[DFT-r2SCAN] Y3Ni4Zn2 in Amm2: Vzz(Zn) = -2.28 ×10²¹ V/m², quadrupole asymmetry parameter for zinc = 0.56, Zn NQCC (absolute value) = 6.74 MHz, Zn NQR frequency ν_NQR (highest line) = 1.92 MHz
[DFT-r2SCAN] Mg2Ag9Sn in P4/mmm: Vzz(Mg) = 0.29 ×10²¹ V/m², quadrupole asymmetry parameter for magnesium = 0.00, Mg NQCC (absolute value) = 1.41 MHz, Mg NQR frequency ν_NQR (highest line) = 0.423 MHz
[r²SCAN+rVV10] Y2BiSb (yttrium bismuth antimonide) in #166: Vzz(Y) = 0.00 ×10²¹ V/m², Vzz(Bi) = 0.54 ×10²¹ V/m², quadrupole asymmetry parameter for bismuth = 0.00, Bi NQCC (absolute value) = 5.51 MHz, Bi NQR frequency ν_NQR (highest line) = 0.918 MHz, Vzz(Sb) = -0.39 ×10²¹ V/m²
[r²SCAN+rVV10] C4H12F10N2Th2 in #14: Vzz(N) = -2.53 ×10²¹ V/m², quadrupole asymmetry parameter for nitrogen = 0.86, N NQCC (absolute value) = 1.25 MHz, N NQR frequency ν_NQR (highest line) = 1.21 MHz, Vzz(Th) = 16.0 ×10²¹ V/m², quadrupole asymmetry parameter for thorium = 0.51